Simulation summary

* rhombohedral ordered Sr0.25Ca0.75Al2 (0001) [R3m, rhombohedral], terminated by a half layer of Al, with Sr beneath and, on the other side, terminated by a half layer of Al, with Ca and 3 Al beneath: r²SCAN average surface energy 0.88 J/m², mean tensile surface stress averaged over in-plane directions 1.5 N/m
* monoclinic SrGaSbO5 [C2/c, monoclinic]: r²SCAN (remark: elastically unstable) elastic constant C46 33.9 GPa
* Cs2RbTiF6 [P-1]: HSE size of the largest magnetic moment inside any titanium atomic sphere 0.71 μ_B
* B3AsSe2 [P3m1]: r2SCAN+rVV10 incompressibility 63 GPa